Computed values

Within sX-LDA, orthorhombic Sr3AsBi (1 0 0) (#59) (7.2 Å film) (remark: doubtful: the gap is so narrow that the bands may be crossed or inverted) is found to have a calculated smallest direct gap of 0.114 eV. Within DFT-r2SCAN, monoclinic MgPdPt4 (#11) is found to have a mean Bader basin volume (Mg) of 5.0 Å³, a mean Bader basin volume (Pd) of 16.2 Å³ and a mean Bader basin volume (Pt) of 17.6 Å³. Within r²SCAN with HSE06 band edges, B incorporated on the Si sublattice (B_Si) in orthorhombic Si2(CN2)N2 (#41) (remark: further charges may be stable) is found to have a unpaired electrons (charge 0) of 1 and a unpaired electrons (charge -1) of 0.00. hexagonal BaGeAs (11-20) (#187) (13.7 Å film) was studied in DFT-r2SCAN, where its density of states within about 0.2 eV of the Fermi level equals 0.225 states/eV per atom.